formula  space group  functional  distance to the convex hull [meV/atom]  crystal binding energy relative to isolated atoms [eV/atom]  density of states at the Fermi energy [per eV per atom]  unrenormalised electronic heat capacity coefficient [mJ/(mol K²)]  theoretical density [g/cm^3]  formation energy E_f calculated with spin–orbit coupling (SOC) [eV/atom]
Ca2GaBiSb  Pmmn  r2SCAN+rVV10  99  3.32  0.28  3.35  5.61  -0.748